Calculated properties

Mn2Ni3Ga (C2/m) by r2SCAN+DMFT at 600 K with a fixed double counting, paramagnetic → DMFT-calculated electronic gap of the paramagnet 0.0 eV, maximum root-mean-square z component of the instantaneous local moment in DMFT 3.73 μ_B, largest long-time local moment (z component, paramagnetic DMFT) 3.58 μ_B
Co$_{2}$NiPt (P4/mmm, no. 123), u: 7.3, double counting: fixed, bands: r2scan, kelvin: 600 by r2SCAN+DMFT at 600 K with U = 7.3 eV and a fixed double counting, paramagnetic → DMFT-calculated electronic gap of the paramagnet 0.0 eV, largest long-time local moment (z component, paramagnetic DMFT) 0.96 μ_B, maximum root-mean-square z component of the instantaneous local moment in DMFT 1.66 μ_B
CoAl5 (I4/mcm) by PBEsol+DMFT at 600 K with a fixed double counting, paramagnetic → DMFT-calculated electronic gap of the paramagnet 0.0 eV, m*/m$_{band}$ (DMFT) 1.07, DMFT Sommerfeld coefficient C$_{el}$/T per formula unit 4.4 mJ/(mol K²), maximum root-mean-square z component of the instantaneous local moment in DMFT 1.32 μ_B, largest long-time local moment (z component, paramagnetic DMFT) 0.05 μ_B
Ti3V2Ge3 (P63/mcm), double counting: fixed, kelvin: 600 by r2SCAN+DMFT at 600 K with a fixed double counting, paramagnetic → DMFT-calculated electronic gap of the paramagnet 0.0 eV, m*/m$_{band}$ (DMFT) 1.25, DMFT Sommerfeld coefficient C$_{el}$/T per formula unit 18.6 mJ/(mol K²), largest long-time local moment (z component, paramagnetic DMFT) 0.22 μ_B, maximum root-mean-square z component of the instantaneous local moment in DMFT 1.82 μ_B